Calculated properties

r2SCAN+rVV10 predicts that Ba3O4Pd (space group Pnma, No. 62) has a unit-cell volume of 570.9 Å³ and a number of atoms in the cell of 32.

r²SCAN predicts that NSn2Ti6 (space group Fm-3m, No. 225) has a unit-cell volume of 578.5 Å³ and a number of formula units Z of 4.

r²SCAN predicts that AgFe2NaS4 (space group Pc, No. 7) has a unit-cell volume of 350.2 Å³, a number of atoms in the cell of 16 and a volume per atom of 21.89 Å³.

HSE06 gives lithium metagermanate (space group Cmc21, No. 36) a unit-cell volume (24 atoms) of 255.1 Å³ and a volume per atom of 10.63 Å³.

r²SCAN predicts that B2Ba2CaO6 (space group C2/m, No. 12) has a unit-cell volume (22 atoms) of 304.5 Å³.

EAM (force field) predicts that Mo8Pd (space group I4/mmm) has a unit-cell volume (18 atoms) of 283.1 Å³.

r²SCAN gives Cu2GeHgSe2Te2 (space group C2, No. 5) a unit-cell volume of 413.8 Å³ and a number of formula units Z of 2.

r2SCAN+U predicts that F5RbTi (space group R32, No. 155) has a unit-cell volume (hexagonal axes, 21 atoms) of 389.1 Å³.

Stillinger-Weber (force field) gives Cd3HgTe4 (space group P3m1, No. 156) a unit-cell volume of 271.3 Å³, a number of formula units Z of 1 and a volume per atom of 33.91 Å³.

rev-vdW-DF2 gives GeSb2Se4 (space group R3m, No. 160) a unit-cell volume (hexagonal axes, 21 atoms) of 545.4 Å³.

r²SCAN predicts that CaLi2Mg3 (space group P6/mmm, No. 191) has a unit-cell volume of 152.5 Å³ and a number of formula units Z of 1.

r²SCAN gives Co4Ge6Y (space group I-42m, No. 121) a unit-cell volume (Z = 2) of 330.7 Å³.